Cu₃Ir₄O₁₂ (space group Im-3) by r²SCAN → E_above_hull 72 meV/atom, crystal binding energy relative to isolated atoms 4.70 eV atom⁻¹, N(EF) 0.69 per eV per atom, unenhanced Sommerfeld coefficient γ 30.8 mJ/(mol K²), crystal density 9.55 g/cm^3, energy of formation including the spin-orbit interaction -0.816 eV atom⁻¹
LaHf₄N₆ (space group Cmcm) by r²SCAN → E_above_hull 0.0 meV/atom, crystal binding energy relative to isolated atoms 7.20 eV atom⁻¹, N(EF) 0.10 per eV per atom, unenhanced Sommerfeld coefficient γ 2.6 mJ/(mol K²), crystal density 10.96 g/cm^3, energy of formation including the spin-orbit interaction -1.916 eV atom⁻¹